{"compound": "sodium magnesium hydride (NaMgH3)", "space_group": "Pnma", "method": "DFT (r2SCAN)", "binding energy of a hydrogen-like donor [meV]": 73.77, "orbital radius of a hydrogen-like donor [Å]": 8.7, "static permittivity that screens a point charge": 11.2}